Calculated properties

When the (110) surface plane of Al3LaO6 in C2/c (terminated by 2 O over Al) is calculated with r²SCAN, the outward displacement of the outermost O atoms relative to the slab centre is -0.07 Å.